DFT results

1. Rb₄HCl₂Br (#10), ε = +1% along [100], all other strain components zero: DFT-PBEsol (remark: without LO-TO splitting) highest optical phonon frequency at Γ 432 cm⁻¹
2. Sn(100) [I4₁/amd]/ZnO(0001)A [P6₃mc]: r2SCAN+rVV10 (remark: this method failed a lab check: work of separation) work of separation W_sep 1.51 J/m^2
3. ZnCd₂MgS₄ (#111): DFT-r2SCAN formation energy from the elements -1.07 eV atom⁻¹
4. Mo₃V₂ (#166): DFT-r2SCAN 400–700 nm absorption cross section per volume of a sphere in water in the small-particle limit 10 μm²/μm³, 700–1350 nm absorption cross section per volume of a sphere in water in the small-particle limit 3.6 μm²/μm³
5. Ca2Au3Zn4Sn (C222), Ni substituting for Au (8-fold site), 1 in 9: PET-OMat-S (machine-learned potential) substitution energy 0.64 eV
6. Heusler SnPd₂Y(110) surface, 9.5-Å-thick slab: DFT-PBEsol WF 3.47 eV
7. Zn₁₃Fe (#12): DFT-r2SCAN formation energy from the elements -0.01 eV atom⁻¹
8. ZnPt₄Zr₂Mg (#166), R3̄m ordered phase, 50% dissimilar pairs: DFT-HSE06 computed bandgap energy 0.00 eV
9. Th2Ga (I4/mcm): DFT-r2SCAN bare intraband plasma frequency ħω_p 4.07 eV, smallest principal value of unscreened ħω_p 3.80 eV, lowest-energy plasmon 13.76 eV, −ε_1/ε_2 at 633 nm 0.54, total solar absorptance of an opaque surface 27 %, visible transmittance T_vis at a film thickness of 10 nm 15 %
10. Zn₂ScCa (#123): DFT-r2SCAN avg. Bader charge (Ca) 1.30 e, avg. Bader charge (Sc) 1.44 e, avg. Bader charge (Zn) -1.37 e
11. Al₄GaAs₃Sb₂ (#160): PET-OMAD-S (machine-learned potential) bulk modulus B 59 GPa
12. CrCu₂Ba₂F₁₂ (#2): DFT-HSE06 computed direct gap E_g^dir 0.57 eV